Calculated properties

We ran DFT-r2SCAN on Cu4Zn3Al2 in P-3m1 and found that its Re(ε) at 633 nm is 1.7 and its imaginary relative permittivity (2nk) at 633 nm is 33. We ran DFT-r2SCAN on Mg3InGa7 in Cmcm and found that its Re(ε) at 633 nm is -21 and its imaginary relative permittivity (2nk) at 633 nm is 33. When Mg8Mn in I4/mmm is calculated with DFT-r2SCAN, the Re(ε) at 633 nm is -27 and the imaginary relative permittivity (2nk) at 633 nm is 14. When TiCuGa in P63/mmc is calculated with DFT-r2SCAN, the Re(ε) at 633 nm is 0.84 and the imaginary relative permittivity (2nk) at 633 nm is 19.